Task: estimate the PBEsol+DMFT result for Pd5Ni (P-62m).
Answer: Sommerfeld coefficient γ 45.900 mJ/(mol K²)

Q: What does PBEsol+DMFT give for cubic perovskite MoBaO3 (under uniaxial strain of -0.5% in the [001] direction)?
A: The Sommerfeld coefficient γ is 8.280 mJ/(mol K²).

Task: estimate the PBEsol+DMFT result for Co2Zr2Sc3 (C2/m) (at 12 GPa).
Answer: Sommerfeld coefficient γ 20.454 mJ/(mol K²)

Task: estimate the PBEsol+DMFT result for GaRh2Pt (Cmmm).
Answer: Sommerfeld coefficient γ 8.004 mJ/(mol K²)

Q: What does PBEsol+DMFT give for the (001) facet of TiErSi (P4/nmm) (film thickness 7.5 Å)?
A: The Sommerfeld coefficient γ is 10.488 mJ/(mol K²).

Task: estimate the PBEsol+DMFT result for the (110) facet of PdPt2 (I4/mmm) (film thickness 3.9 Å).
Answer: Sommerfeld coefficient γ 16.599 mJ/(mol K²)

Task: estimate the PBEsol+DMFT result for Sn5InAg3Au3Pd3 (R3).
Answer: Sommerfeld coefficient γ 8.58 mJ/(mol K²)

Task: estimate the PBEsol+DMFT result for TaMo2B2 (P4/mbm) (+1.6% biaxial strain in the (001) plane).
Answer: Sommerfeld coefficient γ 7.170 mJ/(mol K²)

Q: What does PBEsol+DMFT give for the (110) facet of Ru4WTa5 (P4/mmm) (film thickness 4.5 Å)?
A: The Sommerfeld coefficient γ is 26.79 mJ/(mol K²).

Task: estimate the PBEsol+DMFT result for Ru5Ta (P-62m).
Answer: Sommerfeld coefficient γ 18.414 mJ/(mol K²)

Q: What does PBEsol+DMFT give for Ga3IrTi2 (R-3m)?
A: The Sommerfeld coefficient γ is 10.572 mJ/(mol K²).

Task: estimate the PBEsol+DMFT result for CoIr3Zr4 (Pm).
Answer: Sommerfeld coefficient γ 12.088 mJ/(mol K²)

Task: estimate the PBEsol+DMFT result for CoNiTi4 (P4/mmm).
Answer: Sommerfeld coefficient γ 17.892 mJ/(mol K²)

Q: What does PBEsol+DMFT give for GaCo3La2 (R-3m)?
A: The Sommerfeld coefficient γ is 10.746 mJ/(mol K²).

Task: estimate the PBEsol+DMFT result for MoWNbTa (I4/mmm).
Answer: Sommerfeld coefficient γ 5.808 mJ/(mol K²)

Task: estimate the PBEsol+DMFT result for CuNiSb (F-43m).
Answer: Sommerfeld coefficient γ 3.927 mJ/(mol K²)

Q: What does PBEsol+DMFT give for RuHf3 (Pm-3n) (remark: doubtful: differences from other cells or methods may come from unequal k-meshes, smearings or other settings)?
A: The Sommerfeld coefficient γ is 10.824 mJ/(mol K²).

Task: estimate the PBEsol+DMFT result for NiRhCoAl (Pmmm).
Answer: Sommerfeld coefficient γ 33.136 mJ/(mol K²)

Q: What does PBEsol+DMFT give for a (001)-oriented film of silver nickelate (AgNiO2) (thickness: approx. 7 Å, indexing: ordered cell)?
A: The Sommerfeld coefficient γ is 22.508 mJ/(mol K²).

Q: What does PBEsol+DMFT give for MnMoWV (P42/mmc)?
A: The Sommerfeld coefficient γ is 4.856 mJ/(mol K²).

Task: estimate the PBEsol+DMFT result for the (10-10) facet of FeTaB (P-62m) (film thickness 20.5 Å).
Answer: Sommerfeld coefficient γ 5.748 mJ/(mol K²)

Task: estimate the PBEsol+DMFT result for InAlGa4Ni6 (I4/mmm).
Answer: Sommerfeld coefficient γ 11.68 mJ/(mol K²)

Q: What does PBEsol+DMFT give for MoAl5 (R-3c)?
A: The Sommerfeld coefficient γ is 4.032 mJ/(mol K²).

Q: What does PBEsol+DMFT give for Pt3PdCo4 (P4mm)?
A: The Sommerfeld coefficient γ is 157.36 mJ/(mol K²).